CuHgF₄ [I4/mcm] by DFT (PBEsol) => width of the frontier d band 0.45 eV, strongest hopping in the frontier d bands 0.039 eV, dimensions in which the strong hoppings join the ions 2, spread of the frontier d orbitals' levels 0.00 eV
Cu₃Cd(OH)₆Cl₂ [R-3m] by DFT (PBEsol) => width of the frontier d band 1.20 eV, strongest hopping in the frontier d bands 0.168 eV, dimensions in which the strong hoppings join the ions 2, spread of the frontier d orbitals' levels 0.00 eV